First-principles data

r2SCAN gives Na2CrV2Se6 (C2/m, no. 12) a resistivity times mean free path along worst axis of 436 ×10⁻¹⁶ Ω m² and a spin polarisation of current of 88 %.

r2SCAN gives Bi2MgTiO6 (P1, no. 1) a largest shear thickness coupling k2 of 36.2 %, a largest clamped film e31f of 3.12 C/m² and a largest harvesting figure of 23.6 GPa.

r2SCAN gives MgPd2Zn2 (P4/mbm, no. 127) a formation energy of -0.48 eV/atom.

HSE06 gives Ce2BiO2 (I4/mmm, no. 139) (remark: doubtful: it relaxed to a cell whose proportions differ from the given one's by over 8%) a net magnetic moment of 0.42 μB/atom.